half-Heusler PtScSb in No. 216 by DFT (LDA) => conventional cell volume 244.5 Å³, number of atoms in the cell 12